Computed values

## tetragonal Y3Ni2Ag [P4/mmm, no. 123]
r2SCAN results
energy above the hull (EAH): 43 meV/atom
atomisation energy per atom: 4.40 eV per atom
N(E_F): 0.69 per eV per atom
Sommerfeld constant without mass enhancement: 9.72 mJ/(mol K²)
density: 6.59 g cm⁻³

## hexagonal SrAuSb [P-6m2, no. 187]
r2SCAN+rVV10 results
energy above the hull (EAH): 41 meV/atom
atomisation energy per atom: 3.81 eV per atom
N(E_F): 0.23 per eV per atom
Sommerfeld constant without mass enhancement: 1.62 mJ/(mol K²)
density: 7.99 g cm⁻³
energy of formation including the spin-orbit interaction: -0.968 eV per atom

## VMoP2 [Imm2]
r2SCAN results
energy above the hull (EAH): 22 meV/atom
atomisation energy per atom: 5.06 eV per atom
N(E_F): 0.50 per eV per atom
Sommerfeld constant without mass enhancement: 4.72 mJ/(mol K²)
density: 6.28 g cm⁻³

## orthorhombic tantalum(IV) telluride (TaTe2) [Pnma, no. 62]
r2SCAN+rVV10 results
energy above the hull (EAH): 22 meV/atom
atomisation energy per atom: 4.86 eV per atom
N(E_F): 0.45 per eV per atom
Sommerfeld constant without mass enhancement: 3.18 mJ/(mol K²)
density: 9.02 g cm⁻³
energy of formation including the spin-orbit interaction: -0.408 eV per atom
experiment: TaTe2 (phase not stated): density = 9.4 g/cm³ (monoclinic)

## La3U2Tc4 [C2/m]
r2SCAN results
energy above the hull (EAH): 54 meV/atom
atomisation energy per atom: 5.44 eV per atom
N(E_F): 0.94 per eV per atom
Sommerfeld constant without mass enhancement: 19.89 mJ/(mol K²)
density: 9.77 g cm⁻³
energy of formation including the spin-orbit interaction: -0.136 eV per atom

## orthorhombic TbIrSi [Pnma, no. 62]
r2SCAN results
remark: 4f levels left out
energy above the hull (EAH): 0.0 meV/atom
N(E_F): 0.36 per eV per atom
Sommerfeld constant without mass enhancement: 2.55 mJ/(mol K²)
density: 11.69 g cm⁻³
energy of formation including the spin-orbit interaction: -1.141 eV per atom

## SrVCoAs2 [I-4m2]
r2SCAN results
energy above the hull (EAH): 39 meV/atom
atomisation energy per atom: 4.13 eV per atom
N(E_F): 0.45 per eV per atom
Sommerfeld constant without mass enhancement: 5.25 mJ/(mol K²)
density: 5.76 g cm⁻³

## orthorhombic BaPt5Ge2 [Immm, no. 71]
r2SCAN results
energy above the hull (EAH): 29 meV/atom
atomisation energy per atom: 5.40 eV per atom
N(E_F): 0.33 per eV per atom
Sommerfeld constant without mass enhancement: 6.32 mJ/(mol K²)
density: 14.21 g cm⁻³
energy of formation including the spin-orbit interaction: -0.589 eV per atom

## Sc4Pd15In [P4/mmm]
r2SCAN results
energy above the hull (EAH): 3 meV/atom
atomisation energy per atom: 4.79 eV per atom
N(E_F): 0.62 per eV per atom
Sommerfeld constant without mass enhancement: 29.2 mJ/(mol K²)
density: 9.97 g cm⁻³

## monoclinic Sc8Ni2Ir [C2/m, no. 12]
r2SCAN results
energy above the hull (EAH): 0.0 meV/atom
atomisation energy per atom: 4.87 eV per atom
N(E_F): 0.77 per eV per atom
Sommerfeld constant without mass enhancement: 19.9 mJ/(mol K²)
density: 5.13 g cm⁻³
energy of formation including the spin-orbit interaction: -0.441 eV per atom

## L21 Ni2MnSi
r2SCAN results
energy above the hull (EAH): 74 meV/atom
atomisation energy per atom: 4.74 eV per atom
N(E_F): 0.50 per eV per atom
Sommerfeld constant without mass enhancement: 4.72 mJ/(mol K²)
density: 7.33 g cm⁻³

## orthorhombic Y3RhC4 [Immm, no. 71]
r2SCAN results
energy above the hull (EAH): 83 meV/atom
atomisation energy per atom: 6.48 eV per atom
N(E_F): 0.42 per eV per atom
Sommerfeld constant without mass enhancement: 8.00 mJ/(mol K²)
density: 6.22 g cm⁻³

## trigonal BaMgZn2Ga2 [P-3m1, no. 164]
r2SCAN results
energy above the hull (EAH): 28 meV/atom
atomisation energy per atom: 2.40 eV per atom
N(E_F): 0.42 per eV per atom
Sommerfeld constant without mass enhancement: 5.94 mJ/(mol K²)
density: 5.40 g cm⁻³

## Cu4Al [P213]
r2SCAN results
energy above the hull (EAH): 39 meV/atom
atomisation energy per atom: 3.96 eV per atom
N(E_F): 0.26 per eV per atom
Sommerfeld constant without mass enhancement: 3.10 mJ/(mol K²)
density: 7.66 g cm⁻³

## orthorhombic SrCaPd2Zn [Imm2, no. 44]
r2SCAN results
energy above the hull (EAH): 8 meV/atom
atomisation energy per atom: 3.36 eV per atom
N(E_F): 0.43 per eV per atom
Sommerfeld constant without mass enhancement: 5.05 mJ/(mol K²)
density: 5.96 g cm⁻³

## Ca2ZnGa3 [Cm]
r2SCAN results
energy above the hull (EAH): 0.0 meV/atom
atomisation energy per atom: 2.91 eV per atom
N(E_F): 0.31 per eV per atom
Sommerfeld constant without mass enhancement: 4.38 mJ/(mol K²)
density: 4.73 g cm⁻³

## orthorhombic HgPdIr2O6 [Cmmm, no. 65]
r2SCAN results
energy above the hull (EAH): 31 meV/atom
atomisation energy per atom: 4.32 eV per atom
N(E_F): 0.51 per eV per atom
Sommerfeld constant without mass enhancement: 12.1 mJ/(mol K²)
density: 11.05 g cm⁻³
energy of formation including the spin-orbit interaction: -0.757 eV per atom

## Mg2HfPd9 [P4/mmm]
r2SCAN results
energy above the hull (EAH): 10 meV/atom
atomisation energy per atom: 4.50 eV per atom
N(E_F): 0.82 per eV per atom
Sommerfeld constant without mass enhancement: 23.2 mJ/(mol K²)
density: 10.63 g cm⁻³
energy of formation including the spin-orbit interaction: -0.609 eV per atom

## cubic diuranium trinitride (U2N3) [Ia-3, no. 206]
r2SCAN results
energy above the hull (EAH): 0.0 meV/atom
atomisation energy per atom: 6.73 eV per atom
N(E_F): 0.74 per eV per atom
Sommerfeld constant without mass enhancement: 8.70 mJ/(mol K²)
density: 11.16 g cm⁻³
energy of formation including the spin-orbit interaction: -1.727 eV per atom
experiment: density = 11.24 g/cm³ (α, body-centered cubic, theoretical density), formation enthalpy = -169 kcal/mol (298 K)

## hexagonal Ca4Al5 [P6_3/mmc, no. 194]
r2SCAN results
energy above the hull (EAH): 0.0 meV/atom
atomisation energy per atom: 3.24 eV per atom
N(E_F): 0.49 per eV per atom
Sommerfeld constant without mass enhancement: 10.35 mJ/(mol K²)
density: 2.16 g cm⁻³

## orthorhombic Ce2Rh3Ge5 [Ibam, no. 72]
r2SCAN results
energy above the hull (EAH): 0.0 meV/atom
atomisation energy per atom: 5.23 eV per atom
N(E_F): 0.69 per eV per atom
Sommerfeld constant without mass enhancement: 16.2 mJ/(mol K²)
density: 8.59 g cm⁻³
experiment: Sommerfeld coefficient = 440 mJ/(mol K²) (low-temperature value, ambient pressure)

## cubic Ni3CuN [Pm-3m, no. 221]
r2SCAN results
energy above the hull (EAH): 0.0 meV/atom
atomisation energy per atom: 4.55 eV per atom
N(E_F): 0.65 per eV per atom
Sommerfeld constant without mass enhancement: 7.60 mJ/(mol K²)
density: 8.30 g cm⁻³

## orthorhombic ZrSb [Cmcm, no. 63]
r2SCAN results
energy above the hull (EAH): 0.0 meV/atom
atomisation energy per atom: 4.93 eV per atom
N(E_F): 0.63 per eV per atom
Sommerfeld constant without mass enhancement: 2.96 mJ/(mol K²)
density: 7.44 g cm⁻³
energy of formation including the spin-orbit interaction: -0.815 eV per atom

## FeNb2S4 [P-3m1]
r2SCAN+rVV10 results
energy above the hull (EAH): 80 meV/atom
atomisation energy per atom: 5.48 eV per atom
N(E_F): 0.32 per eV per atom
Sommerfeld constant without mass enhancement: 5.18 mJ/(mol K²)
density: 5.21 g cm⁻³